First-principles data

rhombohedral Sr3ZnPtO6 (strontium zinc platinum oxide) (space group R-3c) by MACE-MPA-0 (machine-learned potential) → unit-cell volume (hexagonal axes) 933.1 Å³, number of atoms in the cell 66
tetragonal lanthanum nickel borocarbide (LaNi2B2C) (space group I4/mmm) by PBEsol → unit-cell volume 136.5 Å³, number of atoms in the cell 12
monoclinic gallium trichloride (GaCl3) (space group C2/m) by BLYP (remark: it relaxed far from the starting structure) → unit-cell volume (Z = 4) 2097 Å³
tetragonal KB(OH)4 (space group I4cm) by r2SCAN+rVV10 → unit-cell volume (Z = 4) 368.4 Å³